Calculated properties

With DD-RSH-CAM, we obtain for Ru at an interstitial site (Ru_i) in rhombohedral YOF (remark: further charges may be stable) a transition level ε(1+/0) measured from the VBM of 5.89 eV and a transition level ε(1+/0) measured down from the CBM of 2.64 eV.
With r2SCAN, we obtain for orthorhombic Rb2Si3B2O10 (Fdd2) an energy separation between the two highest valence bands of 0.00 eV.
Calculations on Y3Mg2TiS8 (R-3m) with r2SCAN yield an rms displacement of S along c at 298 K of 0.093 Å and an rms displacement of S perpendicular to c at 298 K of 0.099 Å.
Calculations on Yb on AlAs(001) with r2SCAN with HSE06 band edges (remark: this method failed a lab check: a barrier's change between two contacts on one III–V crystal; this method failed a lab check: a barrier's change between two nitrides or other such compounds on Si or Ge) yield an n-type Schottky barrier height of 0.0678 eV and a p-type Schottky barrier height of 1.93 eV.
Calculations on an Al-on-Mg substitution (Al_Mg) in orthorhombic NbMg2LaN4 (Pmn2_1) with r2SCAN with HSE06 band edges (remark: further charges may be stable) yield an unpaired-electron count n_unp at a net charge of +1 of 0.00 and an unpaired-electron count n_unp at a net charge of 0 of 1.